Simulation summary

r²SCAN+rVV10 gives a Ta2N(0001) [P-31m]/AlSb(111)B [F-43m] junction a shortest nearest-neighbour distance across the interface of 2.75 angstrom and an interfacial dipole of -0.0159 eV. r²SCAN predicts that Li3Cd2PtO6 (C2/m) has a formation energy per atom of -1.38 eV atom⁻¹. r²SCAN predicts that Fe3Co3Si2 (Pmmm) has an incompressibility of 226 GPa. r²SCAN+SOC gives a (100)-oriented TiAg4 surface (I4/m) (16.1 Å slab) an electronic DOS in a window of about ±0.2 eV centered on the Fermi energy of 0.635 states/eV per atom. r²SCAN+U predicts that CuMg30MnO32 (P4/mmm) has a minimum Mg–O interatomic distance of 2.01 angstrom, a minimum Cu–O interatomic distance of 2.07 angstrom and a minimum Mn–O interatomic distance of 2.16 angstrom. rVV10 predicts that Sn2S2SeTe (P3m1) (-1% [1-100] uniaxial strain) has an average volume per atom of 26.6 Å^3/atom. r²SCAN+rVV10 predicts that monolayer MoS2 on 1T-TaS2 has an unrelaxed work of separation W_sep of 0.309 J/m^2, an interfacial spacing of 3.26 angstrom and a contact work function of 5.20 eV. r²SCAN gives BaLaRu2Ge2 (P4mm) a ⟨V_Bader⟩(Ba) of 32.0 Å3, a ⟨V_Bader⟩(La) of 29.0 Å3, a ⟨V_Bader⟩(Ru) of 19.0 Å3 and a ⟨V_Bader⟩(Ge) of 25.0 Å3. r²SCAN gives lithium nitridotungstate (P42/nmc) a cohesion energy calculated with SO coupling of 4.20 eV atom⁻¹. GGA-PBEsol predicts that Cl substituting for Te (next to 3 Au, 1 Sb and 2 Sn) in AuSnSbTe3 (P21/m) (1 of 12 replaced) has a substitution energy of -0.59 eV. r²SCAN+rVV10 gives La3SnN (P63/mmc) a La 5d orbital occupancy per atom of 1.9, a band center ε_5d − EF of occupied La states of -2.04 eV, a La 4f orbital occupancy per atom of 0.2, a band center ε_4f − EF of occupied La states of -1.96 eV, a Sn 5s orbital occupancy per atom of 1.4 and a band center ε_5s − EF of occupied Sn states of -7.08 eV. r²SCAN predicts that CaMg3Ta2N6 (C2/m) has a minimum Ta–N interatomic distance of 1.92 angstrom, a minimum Mg–N interatomic distance of 2.13 angstrom and a minimum Ca–N interatomic distance of 2.32 angstrom.